Bi4STe5 (Cm, no. 8) was studied in r2SCAN and r2SCAN+rVV10, where its total (electronic + ionic) dielectric constant equals 82.2.
Measurements on Al2Ca3O12Si3 (Ia-3d) find a static permittivity of 7.6 (grossularite garnet). Within HSEsol, Al2Ca3O12Si3 garnet is found to have a total (electronic + ionic) dielectric constant of 8.5.
Na4S4Sn (P-421c, no. 114) was studied in r²SCAN, where its total (electronic + ionic) dielectric constant equals 7.9.
Within r2SCAN and PBEsol+U, Cu2FeGeS4 (I-42m, no. 121) is found to have a total (electronic + ionic) dielectric constant of 11.7.
Within r2SCAN+U and HSE06, NiAu2InO6 (C2/c) is found to have a total (electronic + ionic) dielectric constant of 11.5.
Within r²SCAN, GeHf3Mg2O10 (Cm, no. 8) is found to have a total (electronic + ionic) dielectric constant of 13.7.
As measured, AlN (P63mc) has a static permittivity of 8.5 (hexagonal). 2H-AlN was studied in r2SCAN+D3(BJ), where its total (electronic + ionic) dielectric constant equals 8.1.
Zr2FePtBi2 (I-42d) was studied in r²SCAN, where its total (electronic + ionic) dielectric constant equals 32.2.
Within r2SCAN+U+rVV10 and HSE06, C5H11MnNO6 (Cc, no. 9) is found to have a total (electronic + ionic) dielectric constant of 5.0.
scheelite-type LuO4V (I41/a, no. 88) ((110) biaxial strain, ε = +2.4%) was studied in r²SCAN, where its total (electronic + ionic) dielectric constant equals 17.2.
Within GGA-PBEsol, MgN4Sc2Sn (I-42m, no. 121) is found to have a total (electronic + ionic) dielectric constant of 11.2.
Within r²SCAN, MgS4Zn3 (Pm, no. 6) is found to have a total (electronic + ionic) dielectric constant of 8.0.
CdMgS2 (P-4m2, no. 115) was studied in r2SCAN+D4, where its total (electronic + ionic) dielectric constant equals 7.4.
Ag2CuPS4 (I-4, no. 82) was studied in r²SCAN, where its total (electronic + ionic) dielectric constant equals 9.9.
Experimentally, Ba(Tb0.5Nb0.5)O3 (alloy, perovskite) has a static permittivity of 39 (ceramic, at microwave frequencies). Ba2NbO6Tb (I4/m, no. 87) was studied in r²SCAN, where its total (electronic + ionic) dielectric constant equals 43.6.
Zr3Ni4Bi2Sb2 (I-42m) was studied in r²SCAN, where its total (electronic + ionic) dielectric constant equals 23.0.
Cl6Rb2Se (Fm-3m, no. 225) was studied in GGA-PBEsol, where its total (electronic + ionic) dielectric constant equals 8.3.
Within GGA-PBEsol, Na3P2SbSr3 (P-62m, no. 189) (remark: doubtful) is found to have a total (electronic + ionic) dielectric constant of 20.2.
Within GGA-PBEsol, Al2O6ScY (P-3m1, no. 164) is found to have a total (electronic + ionic) dielectric constant of 17.1.
Within r2SCAN and r2SCAN+rVV10, Ca5Se4Te (I4/m, no. 87) is found to have a total (electronic + ionic) dielectric constant of 11.3.
B2Ba2ClO6Y (P21/m, no. 11) was studied in r²SCAN, where its total (electronic + ionic) dielectric constant equals 11.2.
Cs2F6KMn (I4/mmm, no. 139) was studied in r2SCAN+U and HSE06, where its total (electronic + ionic) dielectric constant equals 6.9.
BaAl2Te2Se2 (Cccm) was studied in r2SCAN and r2SCAN+rVV10, where its total (electronic + ionic) dielectric constant equals 9.1.
Sr4SeS5 (Cm) was studied in r²SCAN, where its total (electronic + ionic) dielectric constant equals 18.3.